First-principles data

With r2SCAN, we obtain for the calcium zinc silicide Ca₃Zn₄Si₂ (space group C2/m) a states at the Fermi level per eV per atom of its element (Ca 3d) of 0.36, a states at the Fermi level per eV per atom of its element (Zn 3d) of 0.005 and a states at the Fermi level per eV per atom of its element (Si 3p) of 0.19.
With r2SCAN, we obtain for intermetallic ScPtZn₂ (space group Fm3̄m) a states at the Fermi level per eV per atom of its element (Sc 3d) of 0.72, a states at the Fermi level per eV per atom of its element (Pt 5d) of 0.18 and a states at the Fermi level per eV per atom of its element (Zn 3d) of 0.008.
Calculations on ordered HfAs₀.₅P₀.₅ (space group R3m) with r2SCAN yield a states at the Fermi level per eV per atom of its element (Hf 5d) of 0.20, a states at the Fermi level per eV per atom of its element (As 4s) of 0.002, a states at the Fermi level per eV per atom of its element (As 4p) of 0.015 and a states at the Fermi level per eV per atom of its element (P 3p) of 0.012.
Calculations on intermetallic Ba₂PtBi₂ (space group C2/m) with r2SCAN+rVV10 yield a states at the Fermi level per eV per atom of its element (Ba 5d) of 0.27, a states at the Fermi level per eV per atom of its element (Pt 5d) of 0.35, a states at the Fermi level per eV per atom of its element (Bi 6s) of 0.018 and a states at the Fermi level per eV per atom of its element (Bi 6p) of 0.49.
Calculations on Pd8GaTe2 (space group Immm) with r2SCAN yield a states at the Fermi level per eV per atom of its element (Pd 4d) of 0.41, a states at the Fermi level per eV per atom of its element (Ga 4s) of 0.055, a states at the Fermi level per eV per atom of its element (Ga 4p) of 0.25, a states at the Fermi level per eV per atom of its element (Te 5s) of 0.055 and a states at the Fermi level per eV per atom of its element (Te 5p) of 0.71.
With r2SCAN, we obtain for intermetallic Y₃InAl₃ (space group C2/m) a states at the Fermi level per eV per atom of its element (Y 4d) of 0.82, a states at the Fermi level per eV per atom of its element (In 5s) of 0.024, a states at the Fermi level per eV per atom of its element (In 5p) of 0.22 and a states at the Fermi level per eV per atom of its element (Al 3p) of 0.25.
Calculations on intermetallic La₂Rh₃Al₅ (space group Ibam) with r2SCAN yield a states at the Fermi level per eV per atom of its element (La 5d) of 0.73, a states at the Fermi level per eV per atom of its element (La 4f) of 0.075, a states at the Fermi level per eV per atom of its element (Rh 4d) of 0.38 and a states at the Fermi level per eV per atom of its element (Al 3p) of 0.41.
With r2SCAN, we obtain for the lithium calcium lutetium fluoride Li₂CaLuF₈ (space group I4̄) a states at the Fermi level per eV per atom of its element (Ca 3d) of 0.024, a states at the Fermi level per eV per atom of its element (Lu 5d) of 0.018, a states at the Fermi level per eV per atom of its element (Lu 4f) of 1.27 and a states at the Fermi level per eV per atom of its element (F 2p) of 1.00.